Within r²SCAN+U, Ca(VO)2(PO4)2·4H2O [P1] is found to have a C44 of 22.8 GPa, a C55 of 27.0 GPa, a C66 of 39.1 GPa, a C14 of -0.8 GPa, a C15 of -1.0 GPa and a C16 of -0.6 GPa.
Within r²SCAN+U, Mn1 O6 Y2 Zn1 [P21/c] is found to have a C11 of 289 GPa, a C12 of 140 GPa, a C13 of 131 GPa, a C22 of 294 GPa, a C23 of 152 GPa and a C33 of 275 GPa.
Within r2SCAN, La2 P4 Si1 [P21/m] is found to have a C11 of 97.9 GPa, a C12 of 33.6 GPa, a C13 of 40.1 GPa, a C22 of 135 GPa, a C23 of 43.1 GPa and a C33 of 96.6 GPa.
Within r2SCAN, Al1 Au1 N2 Ti4 [P-6m2] is found to have a C11 of 322 GPa, a C12 of 86.0 GPa, a C13 of 115 GPa, a C33 of 322 GPa and a C44 of 99.1 GPa.
Mn3 W1 Zr2 [R-3m] was studied in r2SCAN, where its C11 equals 249 GPa, its C12 equals 72.7 GPa, its C13 equals 87.2 GPa, its C33 equals 289 GPa, its C44 equals 58.4 GPa and its C14 equals 0.2 GPa.
As1 Li1 O6 Pu1 [P-1] was studied in r2SCAN, where its C45 equals -8.2 GPa, its C46 equals -2.4 GPa and its C56 equals -1.3 GPa.
Sc6RhAu5 [Cmmm] was studied in r2SCAN, where its C11 equals 178 GPa, its C12 equals 89.6 GPa, its C13 equals 101 GPa, its C22 equals 168 GPa, its C23 equals 90.0 GPa and its C33 equals 163 GPa.
Within r2SCAN, Ga2 Ir1 Rh1 Y2 [Pmc21] is found to have a C44 of 36.8 GPa, a C55 of 48.8 GPa and a C66 of 45.5 GPa.
C6 Ta1 Zr5 [C2/m] was studied in r2SCAN, where its C46 equals 10.1 GPa.
NiSe (nickel selenide) [R-3m] was studied in r²SCAN+rVV10, where its C11 equals 97.6 GPa, its C12 equals 42.5 GPa, its C13 equals 20.6 GPa, its C33 equals 67.2 GPa, its C44 equals 14.6 GPa and its C14 equals -2.0 GPa.
Within r2SCAN, Sm2 Tl1 [Pmmn] is found to have a C44 of 24.6 GPa, a C55 of 15.2 GPa and a C66 of 31.7 GPa.
Within r2SCAN, As1 C2 S3 Y6 [C2/m] is found to have a C44 of 92.0 GPa, a C55 of 67.2 GPa, a C66 of 61.9 GPa, a C15 of 12.1 GPa, a C25 of -5.2 GPa and a C35 of -2.1 GPa.
Within r2SCAN, Mg4 Pd5 Sc1 [P4/mmm] is found to have a C11 of 122 GPa, a C12 of 99.6 GPa, a C13 of 95.1 GPa, a C33 of 129 GPa, a C44 of 49.7 GPa and a C66 of 66.1 GPa.
Cu2 Ga1 Te4 Zn1 [I-42m] was studied in r²SCAN+rVV10, where its C11 equals 74.2 GPa, its C12 equals 48.9 GPa, its C13 equals 49.7 GPa, its C33 equals 75.1 GPa, its C44 equals 29.2 GPa and its C66 equals 22.4 GPa.
Mg2 Pd1 Y1 [Cmcm] was studied in r2SCAN, where its C11 equals 86.3 GPa, its C12 equals 54.3 GPa, its C13 equals 55.8 GPa, its C22 equals 110 GPa, its C23 equals 38.9 GPa and its C33 equals 87.6 GPa.
Co2 Ge2 N1 Sr2 [C2/m] was studied in r2SCAN, where its C11 equals 74.4 GPa, its C12 equals 54.0 GPa, its C13 equals 33.8 GPa, its C22 equals 127 GPa, its C23 equals 21.3 GPa and its C33 equals 159 GPa.
Within r2SCAN, Fe15 Mn1 [Pm-3m] is found to have a C11 of 215 GPa, a C12 of 137 GPa and a C44 of 108 GPa.
Within r2SCAN, Al5 Ir6 Ti1 [Immm] is found to have a C44 of 135 GPa, a C55 of 168 GPa and a C66 of 137 GPa.
Within r2SCAN, Mo6 Ta1 [R-3] is found to have a C15 of 23.0 GPa.
Within r2SCAN, Ni2 Se4 V1 [C2/m] is found to have a C46 of -0.8 GPa.
Gd1 O6 Ru1 Sr2 [P21/c] was studied in r2SCAN, where its C11 equals 223 GPa, its C12 equals 129 GPa, its C13 equals 91.1 GPa, its C22 equals 225 GPa, its C23 equals 80.4 GPa and its C33 equals 268 GPa.
C2 Hf1 Ta2 [Immm] was studied in r2SCAN, where its C44 equals 87.5 GPa, its C55 equals 177 GPa and its C66 equals 138 GPa.
Within r2SCAN, Au1 Er1 Ni4 [F-43m] is found to have a C11 of 257 GPa, a C12 of 122 GPa and a C44 of 81.6 GPa.
Co4 Ga3 Nb1 [R-3m] was studied in r2SCAN, where its C11 equals 310 GPa, its C12 equals 126 GPa, its C13 equals 121 GPa, its C33 equals 309 GPa, its C44 equals 72.1 GPa and its C14 equals -20.0 GPa.
C22H32N2O5 [P1] was studied in r²SCAN+rVV10, where its C45 equals 1.5 GPa, its C46 equals 0.1 GPa and its C56 equals 0.1 GPa.
Wadsley–Roth Nb12WO33 was studied in r2SCAN, where its C46 equals 2.3 GPa.
Within r2SCAN, Ga4 La5 Mg1 [P4/mmm] is found to have a C11 of 69.3 GPa, a C12 of 38.2 GPa, a C13 of 40.9 GPa, a C33 of 64.6 GPa, a C44 of 38.3 GPa and a C66 of 33.7 GPa.
Within r²SCAN+rVV10, C6H7ClN2O2 [P-1] is found to have a C45 of -3.0 GPa, a C46 of 1.3 GPa and a C56 of -1.5 GPa.
Within r2SCAN, Sr2Mg2Zn15 [R-3m] is found to have a C11 of 129 GPa, a C12 of 39.8 GPa, a C13 of 34.4 GPa, a C33 of 121 GPa, a C44 of 36.5 GPa and a C14 of -4.3 GPa.
Within r2SCAN, Ag1 C4 O12 Zn3 [C2] is found to have a C44 of 34.2 GPa, a C55 of 56.1 GPa, a C66 of 49.8 GPa, a C15 of -24.6 GPa, a C25 of -21.8 GPa and a C35 of -30.1 GPa.
URhIn5 [P4/mmm] was studied in r2SCAN, where its C11 equals 148 GPa, its C12 equals 45.4 GPa, its C13 equals 54.1 GPa, its C33 equals 146 GPa, its C44 equals 47.4 GPa and its C66 equals 41.4 GPa.
Ge1 Mn2 Mo1 N1 [P4/mbm] was studied in r2SCAN, where its C11 equals 238 GPa, its C12 equals 58.4 GPa, its C13 equals 109 GPa, its C33 equals 357 GPa, its C44 equals 61.9 GPa and its C66 equals 61.7 GPa.